Computed values

r²SCAN predicts that the Mg-Pt compound Mg3Pt (#194) has an unscreened plasma frequency of 6.02 eV, an rms Fermi velocity ⟨v_F²⟩^(1/2) of 7.62 ×10⁵ m/s, a ρ0λ product of 11.1 ×10⁻¹⁶ Ω m², a smallest principal plasma frequency of 5.94 eV, a Drude plasma energy (maximum over directions) of 6.06 eV and an electrical resistivity times electron mean free path (ρ·λ) for transport along the best axis of 10.5 ×10⁻¹⁶ Ω m².
r²SCAN predicts that the Ti-Ta-Ir compound TiTa2Ir (#131) has a formation energy per atom of -0.58 eV/atom.
r²SCAN gives the (001) face of magnesium gallium tin nitride (MgGa2SnN4) (#121) (outermost layer a half layer of Ga, subsurface 2 N) an empty surface state depth below EC of 0.15 eV and a mean tensile surface stress (τ11 + τ22)/2 of -2.2 N/m.
r²SCAN with HSE06 band edges gives the sulfur vacancy in Cu2SiS3 (#36) (8b (0.16, 0.18, 0.38)) (remark: further charges may be stable) a no. of unpaired electrons for defect charge 0 of 0.00, a no. of unpaired electrons for defect charge -1 of 1 and a no. of unpaired electrons for defect charge -2 of 0.00.
r²SCAN predicts that YIrAl (Pnma) has a formation energy per atom of -1.01 eV/atom.
PET-MAD-S 1.6 (machine-learned potential) predicts that barium lanthanum selenide (BaLa2Se3) (#164) has a Hill-averaged shear modulus GH of 30.68 GPa, an isotropic Young's modulus in the Voigt–Reuss–Hill (VRH) scheme of 79.01 GPa, a C11 of 101.7 GPa, a C12 of 36.05 GPa, a C13 of 46.32 GPa and a C33 of 97.50 GPa.
r²SCAN with spin–orbit coupling gives cobalt chromium selenide (CoCrSe4) (#10) a spin contribution to the magnetization of 0.27 T.
HSE predicts that p-type transport in yttrium molybdenum oxide (Y2Mo3O12) (#32) (remark: The holes are so heavy that they may hop rather than move in bands, which the calculation assumes) has a (S²σ/τ)_max at T = 300 K of 2.0 ×10¹⁰ W/(m K² s), a (S²σ/τ)_max at T = 600 K of 2.9 ×10¹⁰ W/(m K² s) and a (S²σ/τ)_max at T = 900 K of 3.2 ×10¹⁰ W/(m K² s).
r²SCAN+rVV10 predicts that Ta2Sb5S12 (#12) has a density of electronic states at εF of 0.18 per eV per atom.
HSE predicts that V6O5F19 (P1) has a theoretical electronic band gap of 3.56 eV.
r²SCAN gives the (010) face of calcium rhodium boride (Ca2Rh5B4) (#69) (outermost layer a half layer of Ca2Rh, subsurface 2 B) a γ_surf of 1.63 J/m².
r²SCAN gives La2Cr2Ge2N (#12) a ρ × λ (worst axis) of 189 ×10⁻¹⁶ Ω m².
MACE-MPA-0 (machine-learned potential) gives zirconium niobium chromium carbide (ZrNb2CrC4) (#160) a cell volume per atom of 11.0 Å^3/atom.
r²SCAN gives SrBiO2Cl (Cmcm) (at 600 K) a size of cubic forces relative to harmonic forces in per cent for classical thermal motion of 23, a 4ph percentage of the scattering rate of heat-carrying modes of 19 and a percentage of lattice thermal conductivity from wave-like tunnelling of 14.
r²SCAN gives La44Ca30Ti26 metallic glass (remark: a learned potential made the glass; the alloy has partly unmixed; this method failed its lab check) a total thermal conductivity at 300 K of 4.03 W/m-K, an electron thermal conductivity at 300 K of 3.79 W/m-K and a phonon contribution to the thermal conductivity at 300 K of 0.23 W/m-K.
r²SCAN with HSE06 band edges predicts that interstitial Au in α-quartz SiO2 (P3221) (remark: further charges may be stable) has an ε(2+/+) − Ev of 0.79 eV, an Ec − ε(2+/+) of 6.98 eV, an ε(+/-) − Ev of 4.93 eV and an Ec − ε(+/-) of 2.85 eV.
r²SCAN gives the V-Mo-Rh compound V2MoRh (#123) a volume-normalised absorption cross-section of a small spherical particle in water over 400–700 nm of 9.1 μm²/μm³ and a volume-normalised absorption cross-section of a small spherical particle in water over 700–1350 nm of 2.7 μm²/μm³.
r²SCAN+rVV10 predicts that Rb2Zn2Se2S (#12) has a mh* (∥ b) of 0.46 m_e and a hole effective mass at 18° from the c* axis of 3.6 m_e.
MACE-MPA-0+D3(BJ) (machine-learned potential) gives cadmium at the gallium position (site 1 of 4) in In4Ga4SSe7 (#8) (substituted fraction x = 1/8) a substitution energy of 0.65 eV.
r²SCAN+rVV10 predicts that barium silver bismuth oxide (Ba7AgBi2O2) (#139) has a number of electrons in occupied 6p states per Bi atom of 4.8, a normalized first moment of the occupied Bi 6p projected density of states about EF of -2.12 eV, a number of electrons in occupied 2p states per O atom of 5.3 and a normalized first moment of the occupied O 2p projected density of states about EF of -4.08 eV.
r²SCAN gives the Sc-Fe-Al compound ScFe4Al8 (#139) a G of 90.2 GPa, a Young's modulus of 217 GPa, a Poisson's ratio σ of 0.21, a mass density of 4.36 g/cm^3, a bulk modulus under hydrostatic loading of 123 GPa and a universal anisotropy index (5G_V/GR + KV/KR − 6) of 0.28.
r²SCAN+rVV10 predicts that the Co-Ni compound CoNi3 (#139) has a theoretical electronic band gap of 0.00 eV.
r²SCAN+U gives Pu2TeF4 (R-3m) an energy above the convex hull of 8 meV per atom and a mass density of 9.54 g/cm^3.
r²SCAN predicts that LiCu2BP2O8(OH)2 (#15) has a cv at 298 K of 0.730 kJ/(kg K).
r²SCAN with HSE06 band edges gives a-SiO2 with a RuW overlayer (remark: a learned potential made the glass; doubtful) a Schottky barrier Φp of 5.12 eV.
r²SCAN gives the Ta-Nb-Ir-Pt compound TaNbIrPt (#47) a Vzz at the Nb nucleus of -1.09 ×10²¹ V/m².
r²SCAN gives the Sc-Rh-In compound Sc2Rh3In (#123) a cell volume per atom of 16.5 Å^3/atom.
r²SCAN+rVV10 gives the TeO2(101)/ZrSiO4(110) interface a work of separation of 0.78 J/m², a shortest nearest-neighbor distance across the interface of 2.09 Å and an interface dipole Δ of -0.79 eV.
r²SCAN gives Co2NiCu3Zn3Al3 (#35) a density of electronic states g(E) within roughly 0.4 eV on either side of the Fermi level of 0.301 states/eV per atom, an electron spin polarization in an energy window around EF of -1.84 %, a highest Gamma-point phonon wavenumber of the calculated cell of 348.3 1/cm, a maximum local spin moment of 1.141 μB and a ΔH_mix relative to NiCuZnAl (P4mm) and CoCuZnAl (P4mm) of -7.637 meV per atom.
r²SCAN gives LiMg4PdAu2 (R-3m) an unscreened plasma frequency of 5.95 eV, an rms Fermi velocity ⟨v_F²⟩^(1/2) of 8.65 ×10⁵ m/s, a ρ0λ product of 13.2 ×10⁻¹⁶ Ω m², a smallest principal plasma frequency of 4.91 eV, a Drude plasma energy (maximum over directions) of 6.41 eV and an electrical resistivity times electron mean free path (ρ·λ) for transport along the best axis of 11.8 ×10⁻¹⁶ Ω m².
WC gives YGe2NbO8 (I-4m2) a theoretical direct band gap of 3.035 eV.
r²SCAN with HSE06 band edges predicts that Tb on ZnTe(110) (remark: this method failed a lab check: a barrier's change between two contacts on one III–V crystal; this method failed a lab check: a barrier's change between two nitrides or other such compounds on Si or Ge; 4f levels left out) has a Schottky barrier Φn of 0.748 eV and a Schottky barrier Φp of 1.21 eV.